Calculated properties

Fe2Sn in Cmmm; DFT (PBEsol); unit-cell volume (6 atoms) 84.14 Å³
V$_2$Tl$_3$Br$_9$ in P6$_3$/mmc; r2SCAN+U+rVV10; unit-cell volume 826.6 Å³; number of atoms in the cell 28; volume per atom 29.52 Å³
PaCsOSe$_2$ in P2$_1$/m; r2SCAN+rVV10; unit-cell volume (Z = 2) 318.1 Å³
Pt$_2$RhRu$_5$ in P3m1; PET-OMAD-S (machine-learned potential); unit-cell volume (8 atoms) 110.1 Å³
V$_{16}$Sn$_3$NiO$_{48}$ in P1; r2SCAN meta-GGA; unit-cell volume (Z = 1) 974.4 Å³
hexagonal Gd$_2$O$_3$; rigid-ion Morse (force field); unit-cell volume 74.34 Å³; number of atoms in the cell 5; volume per atom 14.87 Å³
WGeSi in C2/m; DFT (PBEsol); unit-cell volume 170.0 Å³; number of formula units Z 4
Al$_6$W$_2$Ti in C222; PET-OMAD-S (machine-learned potential); unit-cell volume (18 atoms) 278.6 Å³
KLi2Sb in Fm-3m; PET-OMat-S (machine-learned potential); unit-cell volume 375.6 Å³; number of formula units Z 4; volume per atom 23.48 Å³
SnGe3Se4 in Pm; DFT-LDA; unit-cell volume (8 atoms) 182.2 Å³
AlCoPtY$_3$Mg$_3$ in P$\bar{6}$; MACE-MPA-0 (machine-learned potential); unit-cell volume (9 atoms) 197.5 Å³; volume per atom 21.95 Å³
Ta$_2$PdS$_6$ in C2/m; r2SCAN meta-GGA; unit-cell volume (Z = 2) 339.3 Å³
Hg$_8$Be$_2$Se$_6$Te$_3$S in C2; PET-OMAD-S (machine-learned potential); unit-cell volume 1095 Å³; number of formula units Z 2; volume per atom 27.37 Å³
Ti$_7$ZrSi$_8$ in Amm2; PET-OMAD-S (machine-learned potential); unit-cell volume 472.0 Å³; number of atoms in the cell 32
rock-salt AgCl in Fm$\bar{3}$m; PET-MAD-S 1.6+D3(BJ) (machine-learned potential); unit-cell volume 167.2 Å³; number of formula units Z 4
Cd2Zn2S3Te in P3m1; DFT (PBE); unit-cell volume (8 atoms) 202.5 Å³; volume per atom 25.31 Å³
Al$_3$InN$_4$ in P3m1; MACE-MPA-0 (machine-learned potential); unit-cell volume 94.98 Å³; number of formula units Z 1; volume per atom 11.87 Å³
NbTaLu$_2$Se$_8$ in C2; rev-vdW-DF2; unit-cell volume 578.8 Å³; number of atoms in the cell 24
Sn$_3$Ge$_5$ in Pm; PET-OMAD-S (machine-learned potential); unit-cell volume 217.9 Å³; number of formula units Z 1
GaAgSeTe in Cc; DFT (PBEsol); unit-cell volume (Z = 4) 431.2 Å³; volume per atom 26.95 Å³
Sr2Pd2Si in Fdd2; r2SCAN meta-GGA; unit-cell volume 940.0 Å³; number of atoms in the cell 40; volume per atom 23.50 Å³
SnHfO$_4$ in P2$_1$/c; DFT (PBE); unit-cell volume 152.5 Å³; number of atoms in the cell 12; volume per atom 12.71 Å³
Tl2O in R-3m; PET-OMATPES (a learned potential that was trained on r2SCAN), at its own relaxed structure and not DFT's; unit-cell volume (hexagonal axes) 427.5 Å³; number of formula units Z 6
Al$_2$Zn$_3$S$_6$ in R3; r2SCANh; unit-cell volume (hexagonal axes, Z = 3) 683.1 Å³